Calculated properties

NaLiCO3 in P-62m | r2SCAN (remark: has imaginary modes) | ε_∞ 2.24 | refractive index 1.50 | linear birefringence 0.143 | normal-incidence reflectivity from ε_∞ 0.039 | electronic polarisability 4.60 Å³ per formula unit | highest polar longitudinal optical phonon frequency 1589 1/cm [lab value: NaLiCO3 (triclinic): size of the birefringence 0.126 (single crystal, approximate)]
TlNO2 in P3121, No. 152 | HSE06 | ε_∞ 3.72 | refractive index 1.93 | linear birefringence 0.053 | normal-incidence reflectivity from ε_∞ 0.101 | electronic polarisability 7.46 Å³ per formula unit
K2PbNi(NO2)6 in Fm-3 | r2SCAN+U and HSE06 | ε_∞ 2.83 | lattice contribution to the static dielectric constant 5.62 | refractive index 1.68 | linear birefringence 0.000 | normal-incidence reflectivity from ε_∞ 0.065 | electronic polarisability 26.6 Å³ per formula unit
La2MgRuO6 in R-3 | HSE06 | ε_∞ 4.96 | refractive index 2.23 | linear birefringence 0.033 | normal-incidence reflectivity from ε_∞ 0.145 | electronic polarisability 16.6 Å³ per formula unit
In2BaTe4 in Cccm, No. 66 | r2SCAN | ε_∞ 7.18 | lowest optical phonon frequency at Γ 30 1/cm | top of the phonon spectrum at Γ with the LO–TO correction applied 193 1/cm | largest principal static dielectric constant 13.6
MoInSr2O6 in P21/c, No. 14 | HSE06 | ε_∞ 4.44 | refractive index 2.11 | linear birefringence 0.014 | normal-incidence reflectivity from ε_∞ 0.127 | electronic polarisability 16.9 Å³ per formula unit
Cr3K2Cl2F6 in P21/c, No. 14 | r2SCAN+U and HSE06 | ε_∞ 2.48 | lattice contribution to the static dielectric constant 6.12 | refractive index 1.58 | linear birefringence 0.095 | normal-incidence reflectivity from ε_∞ 0.050 | electronic polarisability 18.1 Å³ per formula unit
K2CdSe2O6 in R-3m, No. 166 | r2SCAN | ε_∞ 3.01 | lattice contribution to the static dielectric constant 5.61 | refractive index 1.74 | linear birefringence 0.183 | normal-incidence reflectivity from ε_∞ 0.072 | electronic polarisability 17.0 Å³ per formula unit
škáchaite (CaCoC2O6) | HSE06 | ε_∞ 2.87 | refractive index 1.69 | linear birefringence 0.202 | normal-incidence reflectivity from ε_∞ 0.066 | electronic polarisability 9.83 Å³ per formula unit
MgTe in R-3m, No. 166 | r2SCAN and r2SCAN+rVV10 | ε_∞ 4.96 | lattice contribution to the static dielectric constant 1.87 | refractive index 2.23 | linear birefringence 0.100 | normal-incidence reflectivity from ε_∞ 0.145 | electronic polarisability 8.99 Å³ per formula unit
GeAsS in Pnna, No. 52 | r2SCAN and r2SCAN+rVV10 | ε_∞ 7.81 | lattice contribution to the static dielectric constant 2.35 | refractive index 2.79 | linear birefringence 0.387 | normal-incidence reflectivity from ε_∞ 0.224 | electronic polarisability 12.0 Å³ per formula unit
VCrS3 in P21/m, No. 11 | r2SCAN and PBEsol+U | ε_∞ 14.7 | lattice contribution to the static dielectric constant 2.25 | refractive index 3.84 | linear birefringence 0.956 | normal-incidence reflectivity from ε_∞ 0.344 | electronic polarisability 17.1 Å³ per formula unit